| compound | space group | case | functional | electronic specific heat coefficient Cel/T [mJ/(mol K²)] |
|---|---|---|---|---|
| Co2Pt2Ni3 | No. 8 | - | PBEsol+DMFT | 123.55 |
| ScRu2Bi(110) slab | No. 225 | 4.5 Å thick layer | PBEsol+DMFT | 9.908 |
| Ru3Co2Rh3 | Pmm2 | +3% shear strain between [010] and [001] | PBEsol+DMFT | 43.648 |
| ordered Hf0.2Ti0.8Se2 | No. 164 | - | PBEsol+DMFT | 1.392 |